First-principles data

Crystal, Space group, Case, Functional, Remark, Result
BaAu2SnSeS3, P1, electrons, r2SCAN + spin-orbit coupling, "The undoped crystal's own electrons and holes change the coefficient by 10 μV/K or more up to 10¹⁸ per cm³ at 900 K, and the second set's often at heavier doping and lower temperature too. Those values hang on the gap, and on giving electrons and holes the same relaxation time. r2SCAN usually makes a gap too narrow. HSE06 gives these bands a gap of 1.42 eV", "highest power factor over relaxation time (with a coefficient of at least 100 microvolt per K, 300 K) 2.6 ×10¹⁰ W/(m K² s); highest power factor over relaxation time (with a coefficient of at least 100 microvolt per K, 600 K) 9.9 ×10¹⁰ W/(m K² s)"
NaPTeO5, P-1, electrons, HSE06 + spin-orbit coupling, -, highest power factor over relaxation time (300 K) 8.6 ×10¹⁰ W/(m K² s); highest power factor over relaxation time (600 K) 16 ×10¹⁰ W/(m K² s); highest power factor over relaxation time (900 K) 19 ×10¹⁰ W/(m K² s)
tetragonal Ba2Bi2O5, "P4/mmm, no. 123", conduction electrons, HSE06 + spin-orbit coupling, -, highest power factor over relaxation time (300 K) 5.3 ×10¹⁰ W/(m K² s); highest power factor over relaxation time (600 K) 17 ×10¹⁰ W/(m K² s); highest power factor over relaxation time (900 K) 28 ×10¹⁰ W/(m K² s)
K3PdH5, P4/mbm, electrons, r2SCAN + spin-orbit coupling, -, highest power factor over relaxation time (300 K) 8.4 ×10¹⁰ W/(m K² s); highest power factor over relaxation time (600 K) 21 ×10¹⁰ W/(m K² s); highest power factor over relaxation time (900 K) 28 ×10¹⁰ W/(m K² s)
monoclinic ordered SrSe0.2S0.8, "C2/m, no. 12", holes, HSE06 + spin-orbit coupling, -, highest power factor over relaxation time (300 K) 6.3 ×10¹⁰ W/(m K² s); highest power factor over relaxation time (600 K) 18 ×10¹⁰ W/(m K² s); highest power factor over relaxation time (900 K) 30 ×10¹⁰ W/(m K² s)
Al5P3Se3, Pmm2, electrons, r2SCAN + spin-orbit coupling, -, "highest power factor over relaxation time (with a coefficient of at least 100 microvolt per K, 300 K) 4.9 ×10¹⁰ W/(m K² s); highest power factor over relaxation time (with a coefficient of at least 100 microvolt per K, 600 K) 19 ×10¹⁰ W/(m K² s)"
BaRh2Si9, C2/c, holes, r2SCAN + spin-orbit coupling, "The undoped crystal's own electrons and holes change the coefficient by 10 μV/K or more up to 10¹⁹ per cm³ at 300 K, up to 10²⁰ at 600 K and up to 10²⁰ at 900 K, and the second set's often at heavier doping and lower temperature too. Those values hang on the gap, and on giving electrons and holes the same relaxation time. HSE06 gives these bands a gap of 0.33 eV", highest power factor over relaxation time (300 K) 20 ×10¹⁰ W/(m K² s); highest power factor over relaxation time (600 K) 42 ×10¹⁰ W/(m K² s); highest power factor over relaxation time (900 K) 50 ×10¹⁰ W/(m K² s)
monoclinic Cd(OH)2, "Cm, no. 8", holes, HSE06 + spin-orbit coupling, -, highest power factor over relaxation time (300 K) 39 ×10¹⁰ W/(m K² s); highest power factor over relaxation time (600 K) 57 ×10¹⁰ W/(m K² s); highest power factor over relaxation time (900 K) 62 ×10¹⁰ W/(m K² s)
2H-MoTe2, P63/mmc, holes, HSE06 + spin-orbit coupling, -, highest power factor over relaxation time (300 K) 12 ×10¹⁰ W/(m K² s); highest power factor over relaxation time (600 K) 25 ×10¹⁰ W/(m K² s); highest power factor over relaxation time (900 K) 42 ×10¹⁰ W/(m K² s)
alpha-Li3AlH6, -, holes, r2SCAN + spin-orbit coupling, -, highest power factor over relaxation time (300 K) 23 ×10¹⁰ W/(m K² s); highest power factor over relaxation time (600 K) 53 ×10¹⁰ W/(m K² s); highest power factor over relaxation time (900 K) 79 ×10¹⁰ W/(m K² s)
rhombohedral LaScO3, "R-3c, no. 167", holes, HSE06 + spin-orbit coupling, -, highest power factor over relaxation time (600 K) 37 ×10¹⁰ W/(m K² s); highest power factor over relaxation time (900 K) 53 ×10¹⁰ W/(m K² s)
trigonal PbBAsO5, "P31, no. 144", holes, HSE06 + spin-orbit coupling, -, highest power factor over relaxation time (300 K) 11 ×10¹⁰ W/(m K² s); highest power factor over relaxation time (600 K) 17 ×10¹⁰ W/(m K² s); highest power factor over relaxation time (900 K) 21 ×10¹⁰ W/(m K² s)